YIrPtSi (space group Cmcm) by r2SCAN → net magnetic moment 0.00 μB/formula unit
zircon LuVO4 by r2SCAN+rVV10 → net magnetic moment 0.00 μB/formula unit
TmGaO3 (space group P6_3cm) by r2SCAN (remark: 4f moments left out) → net magnetic moment 0.00 μB/formula unit
YHg2 (space group P6/mmm) by r2SCAN → net magnetic moment 0.25 μB/formula unit
H2SiO2 (space group P4_12_12) by r2SCAN → net magnetic moment 0.00 μB/formula unit
Pd4Zn3Al (space group P4/mmm) by r2SCAN → net magnetic moment 0.00 μB/formula unit
Nb2V2O7F5 (space group P1) by r2SCAN+rVV10 → net magnetic moment 0.00 μB/formula unit
BaCaMn4As4 (space group P4/mmm) by r2SCAN → net magnetic moment 0.00 μB/formula unit